| Compound | Symmetry | Functional | Remark | Result |
|---|---|---|---|---|
| C12H10Cl2N2S2 | Cc | r2SCAN+rVV10 | - | C11 16.7 GPa; C12 13.8 GPa; C13 8.9 GPa; C22 39.9 GPa; C23 6.0 GPa; C33 16.7 GPa |
| ZnInGeAs₃ | Cm | r2SCAN+rVV10 | - | C46 -9.2 GPa |
| La₃Ni₂In₄ | C2/m | DFT (r2SCAN) | - | C44 36.4 GPa; C55 32.8 GPa; C66 19.1 GPa; C15 -2.1 GPa; C25 -11.1 GPa; C35 -8.3 GPa |
| CdIn₂GeAs₄ | I4̄2m | r2SCAN+rVV10 | - | C11 89.4 GPa; C12 48.0 GPa; C13 49.7 GPa; C33 83.6 GPa; C44 40.5 GPa; C66 38.6 GPa |
| ScHfGe2 | Amm2 | DFT (r2SCAN) | - | C44 59.9 GPa; C55 24.7 GPa; C66 131 GPa |
| Tb2Mo3Si4 | P21/c | DFT (r2SCAN) | - | C44 104 GPa; C55 102 GPa; C66 122 GPa; C15 -3.3 GPa; C25 -11.1 GPa; C35 11.2 GPa |
| L12 ScPt₃ | - | DFT (r2SCAN) | - | C11 318 GPa; C12 169 GPa; C44 117 GPa |
| BaMg₂O₃ | Immm | DFT (r2SCAN) | - | C44 75.8 GPa; C55 48.3 GPa; C66 118 GPa |
| Ca₅Zn₄ | C2/m | DFT (r2SCAN) | - | C46 3.4 GPa |
| Mn(SeO3)2 | P21/c | r2SCAN+U | - | C44 62.6 GPa; C55 40.3 GPa; C66 24.3 GPa; C15 6.5 GPa; C25 3.3 GPa; C35 2.6 GPa |
| YAgCr₂O₈ | I4̄ | DFT (r2SCAN) | - | C16 11.3 GPa |
| Ti4Co2In5 | P2/m | DFT (r2SCAN) | - | C11 184 GPa; C12 55.3 GPa; C13 60.9 GPa; C22 195 GPa; C23 60.1 GPa; C33 196 GPa |
| Sr₁₁Ru₄O₂₄ | I4₁/a | DFT (r2SCAN) | - | C11 181 GPa; C12 78.8 GPa; C13 64.0 GPa; C33 148 GPa; C44 45.6 GPa; C66 49.4 GPa |
| SrAl₂Se₄ | Cccm | r2SCAN+rVV10 | - | C44 15.3 GPa; C55 22.3 GPa; C66 26.6 GPa |
| (H3O)Cl·H2O | P21/c | r2SCAN+rVV10 | - | C46 -2.6 GPa |
| DyNiBi | F4̄3m | DFT (r2SCAN) | - | C11 187 GPa; C12 41.8 GPa; C44 47.3 GPa |
| Sr₂FeNpO₆ | P2₁/c | r2SCAN+U | - | C11 186 GPa; C12 87.8 GPa; C13 97.2 GPa; C22 158 GPa; C23 88.5 GPa; C33 220 GPa |
| BaMoF₆ | R3̄ | r2SCAN+U | elastically unstable | C15 -5.2 GPa |
| Ni2Se3O8 | C2/c | r2SCAN+U | - | C44 31.2 GPa; C55 39.7 GPa; C66 18.7 GPa; C15 -2.0 GPa; C25 1.9 GPa; C35 -13.2 GPa |
| La₂Ga₄O₉ | Pbam | DFT (r2SCAN) | - | C44 39.0 GPa; C55 44.4 GPa; C66 78.0 GPa |
| MoCr₂ | Fd3̄m | DFT (r2SCAN) | - | C11 302 GPa; C12 259 GPa; C44 116 GPa |
| V₃S₅ | P1 | DFT (r2SCAN) | - | C11 176 GPa; C12 24.2 GPa; C13 30.1 GPa; C22 92.3 GPa; C23 29.1 GPa; C33 138 GPa |
| C7H7NO6Sr | P-1 | r2SCAN+rVV10 | - | C24 9.5 GPa; C25 7.5 GPa; C26 3.4 GPa; C34 14.3 GPa; C35 11.4 GPa; C36 6.5 GPa |
| PrCuGe₂ | Cmcm | DFT (r2SCAN) | - | C44 52.2 GPa; C55 58.5 GPa; C66 55.3 GPa |